Formula, Symmetry, Functional, Result
trigonal Ga₂InB₃As₆, "P3m1, no. 156", rev-vdW-DF2, volume of the unit cell (Z = 1) 209.0 Å³
rhombohedral NaCu₃O₂ (sodium copper oxide), "R-3m, no. 166", SevenNet-0 (machine-learned potential), "unit cell volume (hexagonal axes, 18 atoms) 264.3 Å³; volume per atom 14.69 Å³"
orthorhombic intermetallic BaMgAg₂Au, "Imm2, no. 44", optB88-vdW, cell volume (10 atoms) 249.5 Å³
K2PtCl6-type rubidium hexachloroplumbate, -, HSE06, cell volume (Z = 4) 1142 Å³
orthorhombic Si₂GeO₆, "C222, no. 21", MACE-MPA-0+D3(BJ) (machine-learned potential), unit cell volume (18 atoms) 263.6 Å³
tetragonal intermetallic Sc₅InGa₄, "P4/mmm, no. 123", r2SCAN, unit cell volume 194.0 Å³; number of atoms in the cell 10
monoclinic C₁₈H₈N₄O₂, "C2/m, no. 12", LDA, volume of the unit cell 573.4 Å³; number of atoms in the cell 64
tetragonal SrPbWMoO₈, "I-4, no. 82", PET-OMat-S (machine-learned potential), unit-cell volume (24 atoms) 371.0 Å³
tetragonal CaNi₂Ge₂ (calcium nickel germanide), "I4/mmm, no. 139", TM, conventional cell volume (10 atoms) 160.3 Å³
monoclinic AgAsSe₂, "C2/c, no. 15", r2SCAN+rVV10, volume of the conventional unit cell (Z = 8) 756.8 Å³; volume per atom 23.65 Å³
Ta4Pt5Ge5, I-4, r2SCAN, volume of the conventional unit cell (Z = 2) 540.1 Å³
monoclinic Nb₂Se₉ (niobium selenide), "C2/c, no. 15", HSE06+D3, cell volume (44 atoms) 1160 Å³; volume per atom 26.37 Å³
tetragonal Pd₇InAs₂Te₂, "I4/mmm, no. 139", r2SCAN, unit-cell volume (24 atoms) 462.7 Å³
monoclinic SnGeSi₂O₈, "Pm, no. 6", PBE, unit-cell volume 113.8 Å³; number of formula units Z 1
trigonal Pb₂CGe, "P3m1, no. 156", PBEsol, unit cell volume (Z = 1) 101.3 Å³; volume per atom 25.32 Å³
orthorhombic Cu₃ScS₄ (copper scandium sulfide), "Cmmm, no. 65", HSE06, volume of the unit cell 254.9 Å³; number of atoms in the cell 16
Sc5TiIn2N2, I4/mmm, r2SCAN, volume of the conventional unit cell 344.4 Å³; number of atoms in the cell 20; volume per atom 17.22 Å³
cubic NaSr₄B₃N₆, "Im-3m, no. 229", SG4, unit-cell volume 421.2 Å³; number of formula units Z 2
PaAsTe, P4/nmm, LDA, volume of the unit cell 143.5 Å³; number of formula units Z 2
monoclinic Ti₃Co₂NiSi₂Ge, "Pm, no. 6", SevenNet-0 (machine-learned potential), cell volume (9 atoms) 119.4 Å³
KScHf2O6, Pmm2, PBE, cell volume V 140.4 Å³; number of atoms in the cell 10
defect chalcopyrite CdGa2Se4, I-4, MACE-MPA-0 (machine-learned potential), volume of the unit cell 381.9 Å³; number of formula units Z 2
rhombohedral Ba₂Au₃Sb₃O₈, "R32, no. 155", MACE-MPA-0 (machine-learned potential), cell volume (hexagonal axes) 812.8 Å³; number of formula units Z 3; volume per atom 16.93 Å³
trigonal Ta₄WMoC₆ (tantalum tungsten molybdenum carbide), "P3m1, no. 156", PBEsol, volume of the unit cell (12 atoms) 128.4 Å³